Calculations on RaSrAl4O8 (Imm2) with r²SCAN yield a principal component of the electric field gradient at the aluminum site of -0.57 ×10²¹ V/m², an asymmetry parameter η of the Al EFG tensor of 0.68, an Al quadrupolar coupling magnitude of 2.04 MHz and a frequency of the uppermost Al NQR line of 0.568 MHz.
Calculations on Ho2Ta2C3 (C2/m) with PBEsol+DMFT at 600 K with a fixed double counting (remark: 4f levels left out) yield a relative DMFT spectral weight of the magnetic ions at the poorer gap edge (taken as 0 for no gap or a gap set by a wide band) of 0.00 %.
Calculations on V4Mo3Pt (P4/mmm) with r²SCAN yield a principal component of the electric field gradient at the vanadium site of 0.90 ×10²¹ V/m², an asymmetry parameter η of the V EFG tensor of 0.94, a V quadrupolar coupling magnitude of 1.13 MHz and a frequency of the uppermost V NQR line of 0.219 MHz.
With HISS, we obtain for C14H26PdO6 (P-1) (remark: doubtful) a conduction-band effective mass of 3.20 m_e.
With r2SCAN+U+rVV10, we obtain for Tl2CrBr4 (I4/mmm) a centre of gravity of the occupied Br 4p states with respect to the Fermi energy of -3.85 eV.
Calculations on CmZnSbO (P4/nmm) with r2SCAN shifted to the HSE06 gap yield a long-wavelength index of refraction of 3.36, an electronic dielectric constant of 11.3, a real refractive index (589 nm) of 3.95, a birefringence in the long-wavelength limit of 0.113, a birefringence at 589 nm of 0.039 and a photon energy at which the direct absorption coefficient reaches 1 μm⁻¹ of 1.87 eV.
With PBEsol, we obtain for YPd2Zn5 (C2/m) a density of states N(E) averaged over approximately E_F ± 0.4 eV of 0.417 states/eV per atom.
Calculations on Cs4HTeBr (I4mm) with r2SCAN + SOC yield a spin-orbit-induced spin splitting in the valence band of 0.00 meV and a conduction-band spin splitting of 0.00 meV.
Calculations on Mn_W in 2H-tungsten diselenide (P63/mmc) with r2SCAN+rVV10 with HSE06 band edges yield a zero-phonon line (ZPL) for hole capture at q = -1 of 0.91 eV, a reorganization energy for hole capture by the q = -1 defect of 0.04 eV, a vertical emission energy for radiative hole capture by the -1 state of 0.87 eV and a 300 K emission peak width (FWHM) for capture of a VBM hole by the -1 charge state of 0.11 eV.
With PBEsol, we obtain for Pd6Mn5Fe (C2/m) (remark: not the ground state) an average distance from the Pd site to its 12 nearest neighbors of 2.739 angstrom.
Calculations on Ga2SbAs (I-42d) with r2SCAN+rVV10 and r2SCAN yield an electron polaron coupling constant α of 0.032, a polaron binding energy E_pol (electron) of 1.0 meV, a polaron-renormalized electron effective mass of 0.041 m_e, a hole–LO-phonon Fröhlich coupling α_h of 0.086, a binding energy E_pol of a hole polaron of 2.8 meV and a mean polar LO phonon energy of 32 meV.
Calculations on Ge3S2Se (P4/mmm) with r²SCAN yield a volume of 20.5 A^3/atom.